DFT results

CuV(PO4)2 (space group P21/m) | r2SCAN+U | volume of the unit cell (Z = 2): 269.3 Å³
RuCu5 (space group R32) | r2SCAN meta-GGA | unit-cell volume (hexagonal axes): 215.2 Å³ | number of formula units Z: 3
Sr2Mg2In3 (space group Cmcm) | r2SCAN meta-GGA | unit cell volume (28 atoms): 841.7 Å³ | volume per atom: 30.06 Å³
MoAg4 (space group I4/mmm) | PBEsol+D3(BJ)-ATM | cell volume (10 atoms): 157.1 Å³ | volume per atom: 15.71 Å³
HInO2 (space group Pmn2_1) | MACE-MPA-0 (machine-learned potential) | unit-cell volume: 83.57 Å³ | number of formula units Z: 2
FeCo2Al4 (space group I4/mmm) | r2SCAN meta-GGA | cell volume V (14 atoms): 182.3 Å³
GaAl3N2Bi2 (space group Cmm2) | HISS | cell volume V: 315.3 Å³ | number of atoms in the cell: 16
Nb2NiRh3Al6 (space group I4mm) | PET-OMat-S (machine-learned potential) | volume of the conventional unit cell (24 atoms): 346.3 Å³
MnPbCl6 (space group R3) | DFT-LDA | cell volume (hexagonal axes): 558.7 Å³ | number of atoms in the cell: 24
HgSnF6 (space group R-3) | PET-OMat-S (machine-learned potential) | cell volume V (hexagonal axes): 406.2 Å³ | number of atoms in the cell: 24
Ga4P3N (space group Cm) | DFT-LDA | cell volume: 282.7 Å³ | number of formula units Z: 2
Sc2AlIn5 (space group I4/mmm) | DFT (PBE) | unit cell volume: 353.7 Å³ | number of atoms in the cell: 16 | volume per atom: 22.11 Å³
Ba2Bi2O5 (space group P21/c) | r2SCAN meta-GGA | unit-cell volume (18 atoms): 339.3 Å³
Ir3Ru (space group Imm2) | DFT (PBEsol) | unit cell volume (Z = 2): 111.2 Å³
Mg4Au2In5 (space group P2/m) | r2SCAN meta-GGA | conventional cell volume (11 atoms): 239.1 Å³
LaZrO3 (space group Pnma) | r2SCAN meta-GGA | volume of the conventional unit cell: 282.0 Å³ | number of atoms in the cell: 20